First-principles data

Q: What does r2SCAN0 give for ordered PbS<sub>0.5</sub>Te<sub>0.5</sub> [C2/m, No. 12] (remark: doubtful: it includes the strain energy of another functional's geometry)?
A: The energy relative to the C2/m order is -14.46 meV/atom.